Calculated properties

1. hexagonal Ca₂IrZn₃ (P6₃/mmc, #194): DFT (r2SCAN) field gradient Vzz (Ca) 1.46 ×10²¹ V/m², field gradient's asymmetry (Ca) 0.00, quadrupole coupling size (Ca) 1.44 MHz, highest NQR line (Ca) 0.308 MHz, field gradient Vzz (Zn) 4.70 ×10²¹ V/m², field gradient's asymmetry (Zn) 0.93
2. chalcopyrite GaInP₂, 600 K: DFT (r2SCAN) lattice thermal conductivity 16 W/(m K), isotopically pure lattice thermal conductivity 17 W/(m K), lattice thermal conductivity in 100 nm grains 6.6 W/(m K), lattice thermal diffusivity 9.4 mm²/s, isochoric heat capacity 1.76 MJ/(m³ K), heat capacity weighted anharmonic linewidth percent of frequency 0.74
3. GaV/HfO₂ gate stack: r2SCAN with HSE06 band edges (remark: a learned potential made the glass; doubtful) hole barrier 4.011 eV
4. cubic CoNiP (F-43m, #216): hybrid DFT (HSE06) sizes of the largest moments within atomic spheres (Co) 1.39 μB
5. monoclinic MnO₄Sr (P2₁/c, #14): r2SCAN+U magnetic moment 0.17 μB/atom
6. monoclinic Ag₂S₂SeTe (Cc, #9): DFT (r2SCAN) volume 24.5 Å³/atom
7. hexagonal Ba₃Ca₅Sr (P6₃/mcm, #193): DFT (r2SCAN) nearest neighbours (Ba–Ca) 3.78 Å, nearest neighbours (Ca–Ca) 3.97 Å, nearest neighbours (Sr–Sr) 3.97 Å
8. orthorhombic AsLiMgO₄ (Pnma, #62), conduction-band electrons: HSE06 with spin–orbit coupling Seebeck coefficient at 300 K (doping 1e+18 per cm³) -402 μV/K, Seebeck coefficient at 300 K (doping 1e+19 per cm³) -212 μV/K, Seebeck coefficient at 300 K (doping 1e+20 per cm³) -68 μV/K
9. NaPb2AlF8 (P-1): r2SCAN shifted to the HSE06 gap with spin–orbit coupling refractive index at 589 nm (at 23° from a) 1.61, refractive index at 589 nm (at 28° from b) 1.63, refractive index at 589 nm (nearly perpendicular to the ab plane) 1.67
10. tetragonal Hg₂LiS₄Tl (I-42m, #121): r2SCAN+rVV10 shear modulus 13.3 GPa, Young's modulus 36.5 GPa, Poisson ratio 0.37, density 6.29 g/cm³, hydrostatic bulk modulus 47.7 GPa, universal anisotropy index 1.8
11. triclinic C₁₆H₁₆N₄OS (P-1, #2): r2SCAN+rVV10 electron effective mass 6.30 m_e
12. rhombohedral Mg₂S₄SeZn₃ (R3m, #160): DFT-PBEsol lowest optical phonon at the zone centre (negative if imaginary) 40.45 cm⁻¹, mean electronic relative permittivity 5.468, lattice thermal conductivity across the c axis at 300 K 13.88 W/(m K), long-wavelength refractive index (mean over directions) 2.338
13. rhombohedral F₃O₃STl₃ (R3, #146): revPBE0 calculated band gap 3.61 eV
14. trigonal CaGaIrO₆ (P-31c, #163), 300 K: DFT (r2SCAN) cubic forces at classical thermal displacements percent of harmonic 17, four phonon percent of heat carrying phonons scattering 5, tunnelling percent of conductivity 8
15. Al2SiO5 (Pnnm), O vacancy, site 4g at 0.08 0.14 0, in the growth that favours it most: r2SCAN with HSE06 band edges (remark: further charges may be stable) formation energy with Fermi level in mid gap 1.58 eV
16. CsNbBr6 (R-3m), on the lattice of CsNbCl6: DFT-PBEsol (remark: doubtful) mean electronic relative permittivity 6.477, long-wavelength refractive index (mean over directions) 2.545